DFT results

Q: What does DFT (r2SCAN) give for SnCo2S4 (space group I-42m)?
A: The net moment per formula unit is 0.00 μB.

Q: What does rev-vdW-DF2 give for CrICl2 (space group C2/m) (remark: the magnetic order is undecided)?
A: The net moment per formula unit is 3.0 μB.

Task: estimate the DFT (r2SCAN) result for Si2TeS3 (space group C2).
Answer: net moment per formula unit 0.00 μB

Task: estimate the DFT (r2SCAN) result for SnTe (space group P2_13).
Answer: net moment per formula unit 0.00 μB

Task: estimate the DFT (r2SCAN) result for SnVAs2Cl2 (space group P2/m) (remark: another spin order may be lower).
Answer: net moment per formula unit 1.43 μB

Q: What does DFT (r2SCAN) give for Lu8Ge3RuO20 (space group P1)?
A: The net moment per formula unit is 0.00 μB.

Q: What does r2SCAN+rVV10 give for Al3AsS3 (space group C222_1)?
A: The net moment per formula unit is 0.00 μB.

Q: What does B3LYP give for Zn16O15S (space group Cm)?
A: The net moment per formula unit is 0.00 μB.